When HfSn3Zr4C2 (Fmmm, no. 69) is calculated with MACE-MPA-0 (machine-learned potential), the unit cell volume is 793.0 Å³, the number of formula units Z is 4 and the volume per atom is 19.83 Å³.
When weberite-type Na2Te2O7 is calculated with r2SCAN+rVV10, the unit cell volume (Z = 4) is 542.1 Å³.
When Li2MnCoP2 (P-4m2, no. 115) is calculated with SevenNet-l3i5 (machine-learned potential), the volume of the conventional unit cell (Z = 1) is 80.38 Å³.
We ran DFT (PBEsol) on IrCo3 (P-6m2, no. 187) and found that its cell volume V is 46.39 Å³ and its number of atoms in the cell is 4.
We ran r2SCAN-L on rhombohedral bismuth triselenide (R-3m, no. 166) and found that its conventional cell volume (hexagonal axes, Z = 3) is 454.6 Å³.
We ran r2SCAN meta-GGA on CsRbAu2Hg2 (P-3m1, no. 164) and found that its unit cell volume is 204.1 Å³ and its number of atoms in the cell is 6.
When NiAg2Cu4 (I4mm, no. 107) is calculated with vdW-DF-cx, the cell volume V (14 atoms) is 180.8 Å³.
We ran r2SCANh on Sr7Ag7CuCd(AsO4)8 (Cm, no. 8) and found that its cell volume V (112 atoms) is 1630 Å³.